When HfTiGaC (P-3m1) is calculated with PET-OMAD-S (machine-learned potential), the formation energy per atom is -0.79 eV atom⁻¹.
When MgScZn (P-62m) is calculated with PBEsol, the lowest zone-centre optic mode frequency (negative when imaginary) is 113.3 cm-1.